Rb4ThMo4O16 (C2/c), N on O's site, site 8f at 0.06 0.44 0.37, in the growth that favours it most by r²SCAN with HSE06 band edges (remark: further charges may be stable) => formation energy with Fermi level at valence band top (charge +3) -0.20 eV, formation energy with Fermi level at valence band top (charge +2) 0.04 eV, formation energy with Fermi level at valence band top (charge +1) 1.30 eV, formation energy with Fermi level at valence band top (charge 0) 3.49 eV, formation energy with Fermi level at valence band top (charge -1) 5.51 eV
Ca3Ga2P4 (C2/c), La on Ca's site, site 8f at 0.12 0.37 0.98, in the growth that favours it most by r²SCAN with HSE06 band edges => formation energy with Fermi level at valence band top (charge +1) 0.04 eV
Zn4Se3S (R3m, #160), Se antisite on the Zn site (Se_Zn), site 3a at 0 0 0, in the growth that favours it most by r²SCAN with HSE06 band edges (remark: further charges may be stable) => formation energy with Fermi level at valence band top (charge +2) 1.23 eV, formation energy with Fermi level at valence band top (charge +1) 1.40 eV, formation energy with Fermi level at valence band top (charge 0) 1.95 eV, formation energy with Fermi level at valence band top (charge -1) 3.68 eV, formation energy with Fermi level at valence band top (charge -2) 5.33 eV
CH10AlFN2O6P2 (Cmcm, #63), Mg replacing Al (Mg_Al), in equilibrium with the phases into which the crystal would decompose by r²SCAN+rVV10 with HSE06 band edges (remark: further charges may be stable) => formation energy with Fermi level at valence band top (charge 0) 2.52 eV, formation energy with Fermi level at valence band top (charge -1) 4.67 eV
K2AgAs3Se6 (P2_1/c, #14), Ba replacing K (Ba_K), site 4e at 0.28 0.63 0.61, in the growth that favours it most by r²SCAN+rVV10 with HSE06 band edges (remark: further charges may be stable) => formation energy with Fermi level at valence band top (charge +1) -0.45 eV
Ba4Zr3TiO12 (I4mm, #107), vacancy on the Zr sublattice (V_Zr), site 2a at 0 0 0.25, in the growth that favours it most by r²SCAN with HSE06 band edges (remark: By its imaginary polar vibration the perfect crystal would distort at 0 K, and these numbers are for the undistorted form) => formation energy with Fermi level at valence band top (charge +3) 2.22 eV, formation energy with Fermi level at valence band top (charge +1) 4.38 eV, formation energy with Fermi level at valence band top (charge 0) 5.42 eV, formation energy with Fermi level at valence band top (charge -1) 7.05 eV, formation energy with Fermi level at valence band top (charge -2) 8.88 eV
BaSn2O2(OH)2 (P2_1/m, #11), S replacing O (S_O), site 2e at 0.79 0.25 0.71, in equilibrium with the phases into which the crystal would decompose by r²SCAN+rVV10 with HSE06 band edges (remark: further charges may be stable) => formation energy with Fermi level at valence band top (charge 0) 0.78 eV
BaSi4O9 (P-6c2, #188), C replacing O (C_O), site 6k at 0.4 0.26 0.25, in the growth that favours it most by r²SCAN with HSE06 band edges (remark: further charges may be stable) => formation energy with Fermi level at valence band top (charge +1) 3.25 eV, formation energy with Fermi level at valence band top (charge 0) 4.20 eV, formation energy with Fermi level at valence band top (charge -1) 7.20 eV
GaSe (C2/m), Br on Se's site, site 4i at 0.04 0 0.33, in the growth that favours it most by r²SCAN+rVV10 with HSE06 band edges => formation energy with Fermi level at valence band top (charge +1) -0.35 eV, formation energy with Fermi level at valence band top (charge 0) 1.54 eV, formation energy with Fermi level at valence band top (charge -1) 2.79 eV, formation energy with Fermi level at valence band top (charge -2) 5.31 eV, formation energy with Fermi level at valence band top (charge -3) 7.57 eV
Cu3Ga3SiSe8 (P-4, #81), Sn replacing Ga (Sn_Ga), site 2g at 0 0.5 0.74, in the growth that favours it most by r²SCAN with HSE06 band edges => formation energy with Fermi level at valence band top (charge +1) -0.33 eV, formation energy with Fermi level at valence band top (charge 0) 1.00 eV, formation energy with Fermi level at valence band top (charge -1) 2.64 eV
Y3BiO7 (P-1), interstitial Bi, in equilibrium with the phases into which the crystal would decompose by r²SCAN with HSE06 band edges (remark: further charges may be stable) => formation energy with Fermi level at valence band top (charge +3) 0.53 eV, formation energy with Fermi level at valence band top (charge +2) 1.89 eV, formation energy with Fermi level at valence band top (charge +1) 3.23 eV
orthorhombic Ta3N5, Y replacing Ta (Y_Ta), site 4c at 0 0.2 0.25, in equilibrium with the phases into which the crystal would decompose by r²SCAN with HSE06 band edges (remark: further charges may be stable) => formation energy with Fermi level at valence band top (charge +4) 1.15 eV, formation energy with Fermi level at valence band top (charge +3) 1.34 eV, formation energy with Fermi level at valence band top (charge -2) 5.11 eV